CHGNet 0.3.0 (machine-learned potential) predicts that Pb3Sn2SeTe4 in Imm2, #44 has a volume of 33.4 Å³/atom. r²SCAN+U gives SrNiIrO6 in P312, #149 a Curie Weiss temperature of -84 K.